First-principles data

r2SCAN gives kesterite Cu2ZnSiS4 (I-4) an average sound velocity vm of 3.43 km/s, a maximum sound velocity over all directions of 6.24 km/s, a minimum sound velocity over all directions of 2.44 km/s, a characteristic acoustic impedance of the polycrystalline material of 23.7 MRayl and an amorphous limit of the lattice thermal conductivity at room temperature from the Cahill model of 0.87 W/mK.

r²SCAN linear response, mean field gives Ta₃MnFe₂ intermetallic (P4/mmm) (transition: Curie) a TC^MFA (linear response) of 525 K.

r2SCAN gives zirconium germanate (P4/mmm) a computed band gap of 0.00 eV.

PBE+D3(BJ) gives aluminum phosphate (I-42m) a computed band gap of 4.75 eV. As measured, AlPO4 (phase not stated) has an optical gap of 8.1 eV.